Simulation summary

orthorhombic TaVSn [No. 63]
functional: r²SCAN
electric field gradient V_zz at Ta: 19.7 ×10²¹ V/m²
asymmetry parameter η of the Ta EFG tensor: 0.05
Ta quadrupolar coupling constant C_Q (absolute value): 1513 MHz
Ta NQR frequency ν_NQR (highest line): 324 MHz
electric field gradient V_zz at V: 3.76 ×10²¹ V/m²
asymmetry parameter η of the V EFG tensor: 0.38

monoclinic Th6Sb3AsP2 [No. 12]
functional: r2SCAN+rVV10
electric field gradient V_zz at As: 0.64 ×10²¹ V/m²
asymmetry parameter η of the As EFG tensor: 0.66
As quadrupolar coupling constant C_Q (absolute value): 4.78 MHz
As NQR frequency ν_NQR (highest line): 2.56 MHz
electric field gradient V_zz at P: 0.16 ×10²¹ V/m²
asymmetry parameter η of the P EFG tensor: 0.27

tetragonal Cs2Sc2Sb2S [No. 139]
functional: r2SCAN+rVV10
electric field gradient V_zz at S: -0.74 ×10²¹ V/m²
asymmetry parameter η of the S EFG tensor: 0.00
S quadrupolar coupling constant C_Q (absolute value): 1.25 MHz
S NQR frequency ν_NQR (highest line): 0.623 MHz

tetragonal BaPd4BiP2 [No. 123]
functional: r²SCAN
electric field gradient V_zz at Ba: -8.64 ×10²¹ V/m²
asymmetry parameter η of the Ba EFG tensor: 0.00
Ba quadrupolar coupling constant C_Q (absolute value): 49.3 MHz
Ba NQR frequency ν_NQR (highest line): 24.6 MHz
electric field gradient V_zz at Bi: 7.95 ×10²¹ V/m²
asymmetry parameter η of the Bi EFG tensor: 0.00

cubic Sc4Sb3 [No. 220]
functional: r²SCAN
electric field gradient V_zz at Sc: 0.62 ×10²¹ V/m²
asymmetry parameter η of the Sc EFG tensor: 0.00
Sc quadrupolar coupling constant C_Q (absolute value): 3.31 MHz
Sc NQR frequency ν_NQR (highest line): 0.710 MHz
electric field gradient V_zz at Sb: 4.76 ×10²¹ V/m²
asymmetry parameter η of the Sb EFG tensor: 0.00

Zr5Ge3Si [P63/mcm]
functional: r²SCAN
electric field gradient V_zz at Ge: -6.14 ×10²¹ V/m²
asymmetry parameter η of the Ge EFG tensor: 0.77
Ge quadrupolar coupling constant C_Q (absolute value): 29.1 MHz
Ge NQR frequency ν_NQR (highest line): 4.60 MHz
electric field gradient V_zz at Si: 4.37 ×10²¹ V/m²
asymmetry parameter η of the Si EFG tensor: 0.00

Ca3CeTh2As6 [C2/m]
functional: r2SCAN+rVV10
electric field gradient V_zz at Th: 7.43 ×10²¹ V/m²
asymmetry parameter η of the Th EFG tensor: 0.02
Th quadrupolar coupling constant C_Q (absolute value): 559 MHz
Th NQR frequency ν_NQR (highest line): 168 MHz

tetragonal LaY2As2 [No. 127]
functional: r2SCAN+rVV10
electric field gradient V_zz at La: 17.0 ×10²¹ V/m²
asymmetry parameter η of the La EFG tensor: 0.00
La quadrupolar coupling constant C_Q (absolute value): 84.7 MHz
La NQR frequency ν_NQR (highest line): 18.2 MHz
electric field gradient V_zz at As: -3.97 ×10²¹ V/m²

rhombohedral Pd12Cu6Al [No. 148]
functional: r²SCAN
electric field gradient V_zz at Cu: 0.67 ×10²¹ V/m²
asymmetry parameter η of the Cu EFG tensor: 0.98
Cu quadrupolar coupling constant C_Q (absolute value): 3.58 MHz
Cu NQR frequency ν_NQR (highest line): 2.06 MHz
electric field gradient V_zz at Al: -0.04 ×10²¹ V/m²

triclinic Cs4PdGe2O7 [No. 2]
functional: r²SCAN
electric field gradient V_zz at Ge: -10.8 ×10²¹ V/m²
asymmetry parameter η of the Ge EFG tensor: 0.43
Ge quadrupolar coupling constant C_Q (absolute value): 51.0 MHz
Ge NQR frequency ν_NQR (highest line): 8.37 MHz

orthorhombic MgZr6Zn5 [No. 71]
functional: r²SCAN
electric field gradient V_zz at Mg: -0.18 ×10²¹ V/m²
asymmetry parameter η of the Mg EFG tensor: 0.33
Mg quadrupolar coupling constant C_Q (absolute value): 0.856 MHz
Mg NQR frequency ν_NQR (highest line): 0.252 MHz

La2Cu3AuGa4 [P-4m2]
functional: r²SCAN
electric field gradient V_zz at La: 4.45 ×10²¹ V/m²
asymmetry parameter η of the La EFG tensor: 0.08
La quadrupolar coupling constant C_Q (absolute value): 22.2 MHz
La NQR frequency ν_NQR (highest line): 4.75 MHz